DFT results

Be2 O5 Sr3 (P21/c, monoclinic), valence-band holes by HSE06 + spin-orbit coupling => Seebeck coefficient at 300 K (doping 1e+18 per cm³) 635 μV/K, Seebeck coefficient at 300 K (doping 1e+19 per cm³) 438 μV/K, Seebeck coefficient at 300 K (doping 1e+20 per cm³) 248 μV/K, Seebeck coefficient at 300 K (doping 1e+21 per cm³) 100 μV/K
andalusite-type Al2GeO5, valence-band holes by r²SCAN + spin-orbit coupling => Seebeck coefficient at 300 K (doping 1e+18 per cm³) 664 μV/K, Seebeck coefficient at 300 K (doping 1e+19 per cm³) 466 μV/K, Seebeck coefficient at 300 K (doping 1e+20 per cm³) 272 μV/K, Seebeck coefficient at 300 K (doping 1e+21 per cm³) 110 μV/K
C4 K3 N4 O2 Re1 (P-1, triclinic), valence-band holes by HSE06 + spin-orbit coupling (remark: The holes are so heavy that they may hop rather than move in bands, which the calculation assumes) => Seebeck coefficient at 300 K (doping 1e+18 per cm³) 770 μV/K, Seebeck coefficient at 300 K (doping 1e+19 per cm³) 572 μV/K, Seebeck coefficient at 300 K (doping 1e+20 per cm³) 373 μV/K, Seebeck coefficient at 300 K (doping 1e+21 per cm³) 167 μV/K
gallium vanadate (GaVO4) (Cmcm, orthorhombic), n-type carriers by HSE06 + spin-orbit coupling => Seebeck coefficient at 300 K (doping 1e+18 per cm³) -742 μV/K, Seebeck coefficient at 300 K (doping 1e+19 per cm³) -543 μV/K, Seebeck coefficient at 300 K (doping 1e+20 per cm³) -348 μV/K, Seebeck coefficient at 300 K (doping 1e+21 per cm³) -181 μV/K